Simulation summary

## Sr2CaWO6 (Fm-3m)
r2SCAN meta-GGA results
bulk over shear modulus: 2.37
longitudinal sound speed: 5.88 km/s
transverse sound speed: 3.06 km/s
mean sound speed: 3.42 km/s
Debye temperature: 421 K
minimum lattice thermal conductivity: 1.1 W/(m K)

## beta-NaVO3 (Pnma), (100) surface
r2SCAN+rVV10 results
surface ionization energy: 6.83 eV